Simulation summary

CaIr2Al3 [P4/mmm] / TM / volume of the unit cell (6 atoms): 97.18 Å³
Hf6ON2 [P-31m] / r2SCAN meta-GGA / unit cell volume (Z = 1): 137.5 Å³
ZnPt5 [C2/m] / DFT (PBEsol) / unit cell volume: 176.8 Å³ / number of formula units Z: 2 / volume per atom: 14.74 Å³
cubic KBiO3 [Fd-3m] / r2SCAN meta-GGA / cell volume V: 1326 Å³ / number of atoms in the cell: 80
cubic MgRh3B [Pm-3m] / r2SCAN meta-GGA / unit cell volume (Z = 1): 67.50 Å³
orthorhombic BaZnAuGa2 [Imm2] / HSE06 hybrid DFT / unit cell volume (Z = 2): 227.3 Å³
MgCoSiO4 [Pnma] / r2SCAN+U / volume of the conventional unit cell (28 atoms): 293.2 Å³
tetragonal ScTiSi [P4/nmm] / r2SCAN meta-GGA / unit cell volume: 108.7 Å³ / number of formula units Z: 2